spinel cadmium indate; r2SCAN0; E_form: -1.70 eV/atom